Calculated properties

Q: What does SevenNet-l3i5 (machine-learned potential) give for HfSi₃Se₈ (C2/m)?
A: The conventional cell volume is 544.8 Å³ and the number of atoms in the cell is 24.

Q: What does DFT (r2SCAN) give for Ga3BN4 (Cm)?
A: The volume of the unit cell is 158.9 Å³ and the number of formula units Z is 2.

Task: estimate the DFT-PBEsol result for AgCu2Al3 (C2).
Answer: volume of the conventional unit cell 171.0 Å³ and number of atoms in the cell 12

Q: What does DFT (LDA) give for SnO2 (P3121)?
A: The volume of the conventional unit cell is 138.7 Å³ and the number of formula units Z is 3.

Task: estimate the PBE+SOC result for ordered Mg₀.₂₅Cd₀.₂₅Zn₀.₅S (Pm).
Answer: unit cell volume (8 atoms) 181.4 Å³

Q: What does r2SCAN+U give for Cs₅NiO₄ (Pbca)?
A: The unit cell volume (Z = 8) is 2204 Å³.

Q: What does PET-OMAD-S (machine-learned potential) give for Li₂LaSi₂ (P4/mmm)?
A: The unit cell volume (Z = 1) is 97.56 Å³.

Q: What does DFT (r2SCAN) give for RbCrCl3 (C2/m)?
A: The unit cell volume (20 atoms) is 535.2 Å³.

Q: What does DFT (r2SCAN) give for Ba3P2O8 (R-3m)?
A: The volume of the unit cell (hexagonal axes, Z = 3) is 572.8 Å³ and the volume per atom is 14.69 Å³.

Task: estimate the r2SCAN+rVV10 result for BSeCl (Pnma).
Answer: cell volume 276.0 Å³ and number of formula units Z 4

Task: estimate the DFT (LDA) result for hexagonal potassium bismuthide (P6₃/mmc).
Answer: unit cell volume 328.3 Å³ and number of atoms in the cell 8

Q: What does PW91 give for Sn₃SiGe₄ (P4̄3m)?
A: The unit cell volume is 226.2 Å³, the number of formula units Z is 1 and the volume per atom is 28.28 Å³.

Q: What does optB86b-vdW give for SrSnSe2 (Cc)?
A: The unit-cell volume (Z = 4) is 469.1 Å³.

Task: estimate the DFT (r2SCAN) result for Fe₂Al₃Sn (Fd3̄m).
Answer: volume of the conventional unit cell 1407 Å³, number of atoms in the cell 96 and volume per atom 14.66 Å³

Q: What does CHGNet 0.3.0 (machine-learned potential) give for 4H-silicon?
A: The volume of the conventional unit cell is 162.7 Å³ and the number of atoms in the cell is 8.

Task: estimate the DFT (r2SCAN) result for Pb2TeSe (P4/mmm).
Answer: unit cell volume 129.4 Å³ and number of atoms in the cell 4

Q: What does DFT (r2SCAN) give for La₂MgIr₂Al (Ibam)?
A: The unit-cell volume (Z = 4) is 529.0 Å³.

Q: What does DFT-PBEsol give for GaAlAs₂ (Pmc2₁)?
A: The volume of the unit cell is 183.9 Å³, the number of formula units Z is 2 and the volume per atom is 22.99 Å³.

Q: What does DFT (r2SCAN) give for Pu₂C₂I (C2/c)?
A: The unit cell volume (20 atoms) is 421.2 Å³.

Q: What does DFT (r2SCAN) give for ZrTiB (Cm)?
A: The unit cell volume (Z = 4) is 180.9 Å³.

Task: estimate the DFT-PBEsol result for tetragonal rutile vanadium dioxide.
Answer: conventional cell volume 57.84 Å³, number of formula units Z 2 and volume per atom 9.639 Å³

Q: What does PET-OMat-S+D3(BJ) (machine-learned potential) give for ordered ZrGe₀.₅Si₀.₅O₄ (I4̄)?
A: The unit cell volume is 245.9 Å³ and the number of atoms in the cell is 24.

Task: estimate the DFT-PBEsol result for MgRuSn2O6 (C2/m).
Answer: volume of the unit cell (20 atoms) 230.7 Å³

Task: estimate the PET-MAD-S 1.6+D3(BJ) (machine-learned potential) result for Ba₂PbSnCl₈ (P4mm).
Answer: cell volume (Z = 1) 338.4 Å³

Q: What does r2SCAN+rVV10 give for Y₂AtBr₂ (C2/m)?
A: The unit cell volume (20 atoms) is 648.8 Å³.

Q: What does MACE-MPA-0 (machine-learned potential) give for MoNi (P4/mmm)?
A: The conventional cell volume is 26.40 Å³ and the number of formula units Z is 1.

Task: estimate the DFT-PBE result for Ag2Pb (Fm-3m).
Answer: unit cell volume (Z = 4) 310.2 Å³

Q: What does DFT (r2SCAN) give for Mn11Si5 (Amm2)?
A: The unit cell volume (32 atoms) is 408.6 Å³.

Task: estimate the DFT (r2SCAN) result for Cu₂ZnGaTe₄ (I4̄).
Answer: unit-cell volume 431.1 Å³ and number of atoms in the cell 16

Task: estimate the DFT (r2SCAN) result for LaAgOS (lanthanum silver oxysulfide) (Pcca).
Answer: volume of the conventional unit cell 309.3 Å³, number of formula units Z 4 and volume per atom 19.33 Å³

Task: estimate the DFT (r2SCAN) result for Fe₃Co₂Ir (Cmmm).
Answer: unit cell volume 293.8 Å³ and number of formula units Z 4

Task: estimate the DFT (r2SCAN) result for Zr₂Cu₅Al (Pbam).
Answer: cell volume 235.5 Å³ and number of atoms in the cell 16